HSE06 gives double perovskite LiLa2SbO6 a lattice thermal conductivity along the a axis at 300 K from the Boltzmann transport equation with HSE06 of 2.37 W/m·K, a HSE06 phonon thermal conductivity in the b direction at 300 K from Boltzmann transport theory of 1.78 W/m·K, a HSE06 κph(300 K) along the crystallographic c axis from the Peierls–Boltzmann equation of 2.34 W/m·K, a Λ50 at 300 K (phonon BTE, HSE06) of 21.7 nm, a directionally averaged lattice thermal conductivity κL of the isotopically pure crystal at 300 K from the HSE06 phonon BTE of 2.22 W/m·K and a 4ph share of the total scattering rate of heat-carrying phonons at 300 K (HSE06 phonon BTE) of 10.2 %.